DFT results

compound, symmetry, case, theory, remark, result
monoclinic Li4Cr2Si3O10, #15, -, r2SCAN+U, -, largest atomic moment 3.11 μB; magnetisation 0.00 T; lead of parallel spins over the best other order -15 meV per magnetic atom
tetragonal Ba2PdZn4Si3, #115, -, r2SCAN meta-GGA, -, mean Bader charge (Ba) 1.23 e; mean Bader charge (Pd) -0.62 e; mean Bader charge (Zn) 0.09 e; mean Bader charge (Si) -0.73 e
orthorhombic Zr2CN, #59, -, HSE06 hybrid DFT, -, calculated band gap 0.00 eV
monoclinic K2LaYO4, #10, shear strain of +1.12% between the [010] and [001] directions, r2SCAN+D3(BJ), -, lowest optical phonon at the zone centre (negative if imaginary) 87.16 cm⁻¹; mean electronic relative permittivity 3.425; long-wavelength refractive index (mean over directions) 1.851
film of IrP3(100) (Im-3) on Si(100) (Fd-3m), -, -, r2SCAN+rVV10 with HSE06 band edges, -, valence offset (film less substrate) 0.801 eV; conduction offset (film less substrate) 0.381 eV
rhombohedral Rb2Cd(SeO3)2, #166, N dopant on an O site (N(O)), r2SCAN with HSE06 band edges, -, zero phonon line (electron capture at charge 0) 3.10 eV; relaxation energy (electron capture at charge 0) 0.91 eV; mean phonon energy (electron capture at charge 0) 55 meV; lower bound on the Huang Rhys factor (electron capture at charge 0) 16.5; classical barrier to nonradiative capture (electron capture at charge 0) 1.32 eV; emission peak if radiative (electron capture at charge 0) 2.19 eV
tetragonal Ti2VAu, #131, -, r2SCAN meta-GGA, -, shear modulus 77.1 GPa; Young's modulus 197 GPa; Poisson ratio 0.28; density 8.98 g/cm³; hydrostatic bulk modulus 147 GPa; universal anisotropy index 0.18
hexagonal Zr2Ir3Ga, #194, -, r2SCAN meta-GGA, -, reflectance (450 nm) 52 %; reflectance (550 nm) 55 %; reflectance (633 nm) 58 %; reflectance (650 nm) 59 %
1L-MoTe2/NiTe2 interface, -, -, r2SCAN+rVV10, -, unrelaxed work of separation 0.306 J/m²; spacing 3.64 Å; work function of the contact 4.663 eV; change of vacuum level on adding the sheet -0.231 eV
orthorhombic Ca2NiSi3, #69, -, r2SCAN meta-GGA, -, shear modulus 52.1 GPa; Young's modulus 127 GPa; Poisson ratio 0.22; density 3.11 g/cm³; hydrostatic bulk modulus 72.1 GPa; universal anisotropy index 0.57
Mg2Cd3TeS4, I-4m2, -, r2SCAN+rVV10, -, mean phonon frequency (Mg) 253 cm-1; mean phonon frequency (Cd) 99 cm-1; mean phonon frequency (Te) 114 cm-1; mean phonon frequency (S) 240 cm-1
tetragonal La8Sb5Se, #82, -, r2SCAN+rVV10, -, states at the Fermi level per eV per atom of its element (La 5d) 1.52; states at the Fermi level per eV per atom of its element (La 4f) 0.15; states at the Fermi level per eV per atom of its element (Sb 5s) 0.010; states at the Fermi level per eV per atom of its element (Sb 5p) 0.19; states at the Fermi level per eV per atom of its element (Se 4p) 0.10
rhombohedral MgCd4S4Te, #160, [0001] axis strained uniaxially by +2.4%, HSE06 hybrid DFT, -, "calculated smallest direct gap 0.675 eV; energy relative to the unstrained cell 3.244 meV/atom; uniaxial stress, positive in tension 1.650 GPa"
AlPO4(10-10) (P3_121)/CdAs2(110) (I4_122) interface, -, -, r2SCAN+rVV10, -, shortest distance across 2.14 Å
tetragonal Zr5RuFe4, #123, -, r2SCAN meta-GGA, doubtful; without LO-TO splitting, top optical phonon 239 cm⁻¹
rhombohedral LiCdTeI, #160, -, r2SCAN+rVV10, -, mean Bader charge (Li) 0.89 e; mean Bader charge (Cd) 0.64 e; mean Bader charge (Te) -0.76 e; mean Bader charge (I) -0.77 e
orthorhombic RbTl3Cl4, #65, -, r2SCAN+rVV10, -, energy above hull 31 meV/atom; cohesive energy 3.09 eV/atom; density 5.31 g/cm³; formation energy with spin-orbit coupling -1.383 eV/atom
BaSrAg5Al5, Amm2, -, r2SCAN meta-GGA, -, field gradient Vzz (Ba) 4.98 ×10²¹ V/m²; field gradient's asymmetry (Ba) 0.84; quadrupole coupling size (Ba) 28.4 MHz; highest NQR line (Ba) 15.8 MHz; field gradient Vzz (Sr) 3.60 ×10²¹ V/m²; field gradient's asymmetry (Sr) 0.56
tetragonal CrPt2Cu, #123, -, r2SCAN meta-GGA, -, interband ε2 (3 eV) 17; interband ε2 (5 eV) 6.2
tetragonal HfNi2Si2, #139, -, r2SCAN meta-GGA, -, bulk modulus 190 GPa
rhombohedral Na4Pa3UN8, #166, -, r2SCAN meta-GGA, -, mean Bader charge (Na) 0.84 e; mean Bader charge (Pa) 2.50 e; mean Bader charge (U) 2.35 e; mean Bader charge (N) -1.65 e
cubic Si3As4, #215, -, the RPA on formation and cohesion (on r2SCAN's orbitals), -, formation energy by the RPA -0.04 eV per atom
Cu2ICl3, Pm, -, r2SCAN+U+rVV10, -, energy of formation -0.59 eV per atom
monoclinic AgPtCl2F4, #12, -, HSE06 hybrid DFT, -, sizes of the largest moments within atomic spheres (Ag) 0.48 μB; sizes of the largest moments within atomic spheres (Cl) 0.14 μB
Nb5Ga2Al, I4/mcm, -, r2SCAN meta-GGA, -, wavelength (dip in reflectance) 470 nm; reflectance (dip in reflectance) 48 %
rhombohedral BaHfAs2, #166, -, SevenNet-0 (machine-learned potential), -, energy of formation -1.05 eV per atom
hexagonal Sc2Mn3Co(10-12), #194, nonmagnetic calculation, DFT (PBEsol), -, surface energy 2.57 J/m²
Fe3O4(100) (Fd-3m)/Al2O3(100) (C2/m) interface, -, -, r2SCAN+rVV10, -, shortest distance across 1.91 Å; interface dipole -0.33 eV
orthorhombic Ba2MgBi2, #36, "Ba-site vacancy (V(Ba)), at (0, 0.03, 0), Wyckoff 4a", r2SCAN+rVV10 with HSE06 band edges, further charges may be stable, transition level above valence band (+2/-1) 0.08 eV; transition level below conduction band (+2/-1) 0.88 eV; transition level above valence band (-1/-2) 0.08 eV; transition level below conduction band (-1/-2) 0.87 eV
tetragonal CaLaBi6(0 0 1), #123, terminated by a half-occupied layer of Bi over LaBi, r2SCAN+rVV10, -, work function 4.21 eV
L10 TiAl, -, [001] axis strained uniaxially by -1%, HSE06 hybrid DFT, -, lowest optical phonon at the zone centre (negative if imaginary) 282.1 cm⁻¹
Sc3Te4, Pbam, -, r2SCAN+rVV10, -, absorption of a small sphere in water (400 to 700 nm) 11 μm²/μm³; absorption of a small sphere in water (700 to 1350 nm) 4.3 μm²/μm³